Formula & Symmetry & Method & Remark & Result \\
\hline
tetragonal Y$_{4}$CSn$_{2}$ & I4/mmm & DFT (PBEsol) & - & C44 26.97 GPa; polycrystalline Poisson's ratio ν (Hill average) 0.249; isotropic aggregate V$_{P}$ 4.814 km/s; transverse acoustic velocity v$_{T}$ in polycrystalline form 2.784 km/s; Debye temperature Θ$_{D}$ from the average sound velocity 313.6 K \\
hexagonal LaMn$_{6}$Sn$_{4}$Ge$_{2}$ & P6/mmm & r2SCAN meta-GGA & doubtful & C44 45.33 GPa; polycrystalline Poisson's ratio ν (Hill average) 0.185; isotropic aggregate V$_{P}$ 3.998 km/s; transverse acoustic velocity v$_{T}$ in polycrystalline form 2.486 km/s; Debye temperature Θ$_{D}$ from the average sound velocity 303.7 K \\
rhombohedral CsYIn$_{2}$Br$_{6}$ & R3 & PET-OMat-S (machine-learned potential) & - & C44 3.88 GPa; polycrystalline Poisson's ratio ν (Hill average) 0.406; isotropic aggregate V$_{P}$ 1.930 km/s; transverse acoustic velocity v$_{T}$ in polycrystalline form 0.767 km/s; Debye temperature Θ$_{D}$ from the average sound velocity 73.89 K \\
rhombohedral Sn$_{5}$Si$_{8}$C & R3m & SevenNet-0 (machine-learned potential) & doubtful: it relaxed to a cell whose proportions differ from the given one's by over 8% & C44 16.35 GPa; polycrystalline Poisson's ratio ν (Hill average) 0.365; estimated Vickers hardness (empirical correlation) 2.530 GPa; isotropic aggregate V$_{P}$ 4.319 km/s; transverse acoustic velocity v$_{T}$ in polycrystalline form 1.989 km/s; Debye temperature Θ$_{D}$ from the average sound velocity 233.7 K \\
tetragonal Fe$_{5}$Ga$_{4}$Si & P4/mmm & PET-OMat-S (machine-learned potential) & - & C44 103.0 GPa; polycrystalline Poisson's ratio ν (Hill average) 0.326; isotropic aggregate V$_{P}$ 5.681 km/s; transverse acoustic velocity v$_{T}$ in polycrystalline form 2.886 km/s; Debye temperature Θ$_{D}$ from the average sound velocity 423.1 K \\
NiAs-type CoSb & - & PET-OMAD-S (machine-learned potential) & - & C44 96.22 GPa; polycrystalline Poisson's ratio ν (Hill average) 0.283; isotropic aggregate V$_{P}$ 4.976 km/s; transverse acoustic velocity v$_{T}$ in polycrystalline form 2.737 km/s; Debye temperature Θ$_{D}$ from the average sound velocity 358.5 K \\
cubic Ti$_{2}$RuCu & Fm$\bar{3}$m & HSE06 hybrid DFT & - & C44 79.90 GPa; polycrystalline Poisson's ratio ν (Hill average) 0.363 \\
GdF3 & P63/m & PET-OMat-S+D3(BJ) (machine-learned potential) & - & C44 46.07 GPa; polycrystalline Poisson's ratio ν (Hill average) 0.310; isotropic aggregate V$_{P}$ 3.950 km/s; transverse acoustic velocity v$_{T}$ in polycrystalline form 2.074 km/s; Debye temperature Θ$_{D}$ from the average sound velocity 284.8 K \\
tetragonal Ti$_{2}$PtRhCu$_{2}$Al$_{2}$ & P$\bar{4}$m2 & DFT (PBEsol) & - & C44 86.49 GPa; polycrystalline Poisson's ratio ν (Hill average) 0.380; isotropic aggregate V$_{P}$ 5.305 km/s; transverse acoustic velocity v$_{T}$ in polycrystalline form 2.336 km/s; Debye temperature Θ$_{D}$ from the average sound velocity 326.7 K \\
rhombohedral CsYSeTe & R3m & PET-MAD-S 1.6 (machine-learned potential) & - & C44 17.93 GPa; polycrystalline Poisson's ratio ν (Hill average) 0.254; isotropic aggregate V$_{P}$ 3.494 km/s; transverse acoustic velocity v$_{T}$ in polycrystalline form 2.007 km/s; Debye temperature Θ$_{D}$ from the average sound velocity 200.8 K \\
tetragonal Be$_{2}$SnPbP$_{4}$ & I$\bar{4}$ & PET-OMAD-S (machine-learned potential) & - & C44 52.64 GPa; polycrystalline Poisson's ratio ν (Hill average) 0.262; isotropic aggregate V$_{P}$ 5.082 km/s; transverse acoustic velocity v$_{T}$ in polycrystalline form 2.888 km/s; Debye temperature Θ$_{D}$ from the average sound velocity 352.4 K \\
CsCdP & P63/mmc & PET-OMAD-S (machine-learned potential) & - & C44 12.67 GPa; polycrystalline Poisson's ratio ν (Hill average) 0.253; isotropic aggregate V$_{P}$ 3.121 km/s; transverse acoustic velocity v$_{T}$ in polycrystalline form 1.794 km/s; Debye temperature Θ$_{D}$ from the average sound velocity 187.2 K \\
tetragonal Cu$_{2}$TlAlTe$_{4}$ & I$\bar{4}$2m & DFT (PBEsol) & - & C44 27.97 GPa; polycrystalline Poisson's ratio ν (Hill average) 0.324; isotropic aggregate V$_{P}$ 3.527 km/s; transverse acoustic velocity v$_{T}$ in polycrystalline form 1.799 km/s; Debye temperature Θ$_{D}$ from the average sound velocity 196.1 K \\
Ti2Ta2AlC3 & P3m1 & MACE-MPA-0 (machine-learned potential) & - & C44 136.2 GPa; polycrystalline Poisson's ratio ν (Hill average) 0.226 \\
tetragonal AuCu$_{2}$VSe$_{4}$ & P$\bar{4}$2m & PET-MAD-S 1.6 (machine-learned potential) & - & C44 13.81 GPa; polycrystalline Poisson's ratio ν (Hill average) 0.272; isotropic aggregate V$_{P}$ 3.174 km/s; transverse acoustic velocity v$_{T}$ in polycrystalline form 1.777 km/s; Debye temperature Θ$_{D}$ from the average sound velocity 206.6 K \\
Pd2Co3Pt2Ni & I-4m2 & EAM (force field) & - & C44 96.12 GPa; polycrystalline Poisson's ratio ν (Hill average) 0.368; isotropic aggregate V$_{P}$ 4.719 km/s; transverse acoustic velocity v$_{T}$ in polycrystalline form 2.156 km/s; Debye temperature Θ$_{D}$ from the average sound velocity 308.3 K \\
trigonal ZrSn$_{2}$S$_{5}$Se & P3m1 & PET-OMat-S+D3(BJ) (machine-learned potential) & - & C44 10.33 GPa; polycrystalline Poisson's ratio ν (Hill average) 0.257 \\
trigonal V$_{3}$MoN$_{2}$ & P3m1 & PET-MAD-S 1.6 (machine-learned potential) & - & C44 35.46 GPa; polycrystalline Poisson's ratio ν (Hill average) 0.367; isotropic aggregate V$_{P}$ 7.291 km/s; transverse acoustic velocity v$_{T}$ in polycrystalline form 3.340 km/s; Debye temperature Θ$_{D}$ from the average sound velocity 507.9 K \\
tetragonal Mg$_{2}$HfAl & P4/mmm & MACE-MPA-0 (machine-learned potential) & - & C44 68.29 GPa; polycrystalline Poisson's ratio ν (Hill average) 0.208 \\
tetragonal GeSi$_{4}$C$_{5}$ & I$\bar{4}$m2 & PET-MAD-S 1.6+D3(BJ) (machine-learned potential) & - & C44 228.2 GPa; polycrystalline Poisson's ratio ν (Hill average) 0.172; estimated Vickers hardness (empirical correlation) 26.12 GPa; isotropic aggregate V$_{P}$ 10.63 km/s; transverse acoustic velocity v$_{T}$ in polycrystalline form 6.695 km/s; Debye temperature Θ$_{D}$ from the average sound velocity 1001 K \\
rhombohedral Rb$_{2}$K$_{2}$MgP$_{2}$ & R$\bar{3}$m & PET-OMat-S (machine-learned potential) & - & C44 7.74 GPa; polycrystalline Poisson's ratio ν (Hill average) 0.255; isotropic aggregate V$_{P}$ 3.491 km/s; transverse acoustic velocity v$_{T}$ in polycrystalline form 2.002 km/s; Debye temperature Θ$_{D}$ from the average sound velocity 194.2 K \\
LaPdSi & I41md & PET-OMat-S (machine-learned potential) & - & C44 20.83 GPa; polycrystalline Poisson's ratio ν (Hill average) 0.393; isotropic aggregate V$_{P}$ 4.075 km/s; transverse acoustic velocity v$_{T}$ in polycrystalline form 1.715 km/s; Debye temperature Θ$_{D}$ from the average sound velocity 204.3 K \\
tetragonal Rh$_{4}$Zn$_{3}$Bi & I4/mmm & PET-MAD-S 1.6 (machine-learned potential) & - & C44 64.62 GPa; polycrystalline Poisson's ratio ν (Hill average) 0.328; isotropic aggregate V$_{P}$ 4.591 km/s; transverse acoustic velocity v$_{T}$ in polycrystalline form 2.321 km/s; Debye temperature Θ$_{D}$ from the average sound velocity 316.4 K \\
trigonal CdAl$_{2}$GeO$_{6}$ & P$\bar{3}$m1 & MACE-MPA-0+D3(BJ) (machine-learned potential) & - & C44 63.60 GPa; polycrystalline Poisson's ratio ν (Hill average) 0.291 \\